Computed values

BaGe<sub>3</sub>Mg<sub>4</sub> (space group P4/mmm)
functional: r2SCAN+SOC
remark: The undoped crystal's own electrons and holes change the coefficient by 10 μV/K or more up to 10²⁰ per cm³ at 300 K, up to 10²¹ at 600 K and up to 10²¹ at 900 K, and the second set's often at heavier doping and lower temperature too. Those values hang on the overlap, and on giving electrons and holes the same relaxation time. r2SCAN can close a real gap. HSE06 gives these bands no gap
equilibrium electron-hole pair density of the undoped crystal at room temperature: 1.2e+20 cm^-3
equilibrium electron-hole pair density of the undoped crystal at 600 K: 1.6e+20 cm^-3
equilibrium electron-hole pair density of the undoped crystal at 900 K: 2.2e+20 cm^-3